DFT results

formula & symmetry & theory & cell volume V (8 atoms) [Å³] \\
\hline
CdIn & Cmcm, orthorhombic & r²SCAN & 192.8 \\